Computed values

Formula & Space group & Theory & DOS(E$_F$) [per eV per atom] \\
\hline
ordered PtGa$_{0.75}$Al$_{0.25}$ & R3, rhombohedral & DFT-r2SCAN & 0.20 \\
SrNi$_6$Sn$_6$ & Immm, orthorhombic & DFT-r2SCAN & 0.59 \\
MnPt$_5$ & C2/m, monoclinic & DFT-r2SCAN & 1.07 \\
Ca2IrGa3 & P63/mmc & DFT-r2SCAN & 0.39 \\